compound, space group, method, result
Nb₂CSb MAX phase, P6₃/mmc, r²SCAN, cell volume V (8 atoms) 127.7 Å³
Hf₄SeS, Amm2, SG4, cell volume V (12 atoms) 233.8 Å³
CoSn4, Ccce, r²SCAN, cell volume V (20 atoms) 451.6 Å³
HgZn₂S₃, Imm2, GGA-PBEsol, cell volume V (Z = 2) 252.0 Å³
RuIr3, Pm-3m, PET-MAD-S 1.6 (machine-learned potential), cell volume V 56.37 Å³; number of atoms in the cell 4
rock-salt BP, -, HISS, cell volume V (8 atoms) 78.17 Å³; volume per atom 9.771 Å³
ScHfGaGe3, Amm2, GGA-PBEsol, cell volume V (Z = 2) 209.4 Å³
Hf₃ZrC₄, P4/mmm, PET-MAD-S 1.6 (machine-learned potential), cell volume V 101.3 Å³; number of atoms in the cell 8
KMnTe2, I-4m2, r²SCAN, cell volume V (8 atoms) 269.3 Å³
CeFe₂B₅C, Imm2, GGA-PBE, cell volume V 158.4 Å³; number of formula units Z 2
MnCo₂Al₂Ga₂, Fmm2, GGA-PBEsol, cell volume V (Z = 8) 723.2 Å³
Hg2Mg3S2Te3, Cm, GGA-PBEsol, cell volume V 594.9 Å³; number of atoms in the cell 20
LaNiSi, I41md, HSE, cell volume V 243.7 Å³; number of atoms in the cell 12
9R-BaSiO₃, -, r²SCAN, cell volume V (hexagonal axes) 532.8 Å³; number of formula units Z 9; volume per atom 11.84 Å³
Mo₃OTe₃, R-3, r²SCAN, "cell volume V (hexagonal axes, Z = 6) 1021 Å³"
Ti4CoSb2, I4/mcm, r²SCAN, cell volume V (28 atoms) 516.3 Å³; volume per atom 18.44 Å³
HfS₃, P2₁/m, HSE06+D3, cell volume V 156.4 Å³; number of atoms in the cell 8
LaCo₉Si₄, I4/mcm, r²SCAN, cell volume V 693.3 Å³; number of atoms in the cell 56
HfTi6S14, R-3, HSE06+D3, cell volume V (hexagonal axes) 1274 Å³; number of atoms in the cell 63
Ti2CN, R-3m, MACE-MPA-0 (machine-learned potential), "cell volume V (hexagonal axes, Z = 3) 117.7 Å³"
Pd₅GaP, P4/mmm, optB88-vdW, cell volume V (7 atoms) 106.1 Å³; volume per atom 15.16 Å³
Ni3B, R-3c, PW91, "cell volume V (hexagonal axes, 24 atoms) 242.6 Å³; volume per atom 10.11 Å³"
Na2SO3, P-3, optB86b-vdW, cell volume V 157.9 Å³; number of atoms in the cell 12
Ca₂AlSn₃Ge₄, Cm, r²SCAN, cell volume V (Z = 2) 503.7 Å³